{"formula": "Cu2 Gd1 P2", "sg": "P4/nmm", "xc": "PBE+U", "cell volume [Å³]": 161.0, "number of formula units Z": 2}